Nb5B6 (Cmmm), neutral Nb vacancy, site 2a at 0 0 0, Nb-rich; r2SCAN; unrelaxed formation energy: 3.61 eV; change of net moment: 0.0 μB
triclinic Ra2WO5 (P1, triclinic); HSE06; formation energy: -2.55 eV/atom
orthorhombic Rb2CuBr3Cl (Amm2, orthorhombic); r2SCAN (remark: not the ground state; without LO-TO splitting); highest zone-center phonon: 271 cm-1
YAg2Sn2 (P4/nmm); r2SCAN; field gradient Vzz (Y): 5.04 ×10²¹ V/m²; field gradient's asymmetry (Y): 0.00
orthorhombic Pd3Te2 (Cmcm, orthorhombic); Eliashberg theory (on r2SCAN's linear response, with PBEsol's spin-orbit correction); Sommerfeld coefficient γ in r2SCAN, with any correction for spin-orbit coupling: 11.10 mJ/(mol K²); superconducting temperature by anisotropic Eliashberg theory in r2SCAN, with any correction for spin-orbit coupling: 3.3 K; electron-phonon coupling λ: 0.76; superconducting temperature by isotropic Eliashberg theory in r2SCAN, with any correction for spin-orbit coupling: 3.1 K; spread of the superconducting gap over the Fermi surface in r2SCAN, with any correction for spin-orbit coupling: 44 %; London penetration depth without defects in r2SCAN, with any correction for spin-orbit coupling: 58 nm
tetragonal Cu2AuInS4 (I-42m, tetragonal); r2SCAN; electrons per atom (filled shells, Cu 3d): 9.6; band centre from the Fermi level (filled shells, Cu 3d): -2.38 eV; electrons per atom (filled shells, Au 5d): 9.5; band centre from the Fermi level (filled shells, Au 5d): -3.81 eV; electrons per atom (filled shells, In 5s): 1.0; band centre from the Fermi level (filled shells, In 5s): -6.76 eV
tetragonal Pr4HgSe3 (I4/mmm, tetragonal); r2SCAN+rVV10 (remark: 4f moments left out); magnetic moment: 0.00 μB/atom
AlAs0.6875Sb0.3125–GaAs0.875Sb0.125 heterointerface, coherently strained to (001)-oriented AlAs0.875Sb0.125; HSE06 + spin-orbit coupling; electron barrier from the first layer into the second: -0.271 eV; hole barrier from the first layer into the second: -0.218 eV; calculated first layer's gap: 1.45 eV; calculated second layer's gap: 0.956 eV
monoclinic InSb2S4F (C2/m, monoclinic), valence-band holes; r2SCAN + spin-orbit coupling; highest power factor over relaxation time (300 K): 8.2 ×10¹⁰ W/(m K² s); highest power factor over relaxation time (600 K): 16 ×10¹⁰ W/(m K² s); highest power factor over relaxation time (900 K): 26 ×10¹⁰ W/(m K² s)
SrTiO3(110)/AgScO2(01-12); r2SCAN+rVV10; work of separation: 1.27 J/m²; shortest distance across: 1.83 Å; interface dipole: 0.254 eV
AgGaTeSe (Cc), (11-1) surface, ending in Se over Ga, from the bulk band edges; HSE06; surface electron affinity: 4.45 eV
Ba3LaInS6 (R-3c); r2SCAN+rVV10; highest phonon frequency: 305 cm-1; mean phonon frequency: 156 cm-1; Debye temperature of the mean phonon frequency: 300 K; widest phonon gap: 0 cm-1; zero point energy: 29.1 meV/atom; isochoric specific heat at 298 K: 0.302 J/(g K)
triclinic Er2Zn(SO4)2(TeO3)2 (P-1, triclinic); r2SCAN; electron Frohlich coupling: 5.58; hole Frohlich coupling: 7.85; mean longitudinal polar phonon: 54 meV
trigonal Pb3SrTa2S9 (P-3m1, trigonal); HSE06; volume: 27.4 Å³/atom
Ag4SbTe (P4/mmm); r2SCAN; field gradient Vzz (Ag): -1.02 ×10²¹ V/m²; field gradient's asymmetry (Ag): 0.08; field gradient Vzz (Sb): -7.88 ×10²¹ V/m²; field gradient's asymmetry (Sb): 0.00; quadrupole coupling size (Sb): 103 MHz; highest NQR line (Sb): 31.0 MHz
AgSn2SbSe4 (P2/m); r2SCAN+rVV10; field gradient Vzz (Ag): 0.53 ×10²¹ V/m²; field gradient's asymmetry (Ag): 0.04; field gradient Vzz (Sb): -2.84 ×10²¹ V/m²; field gradient's asymmetry (Sb): 0.67; quadrupole coupling size (Sb): 37.2 MHz; highest NQR line (Sb): 10.4 MHz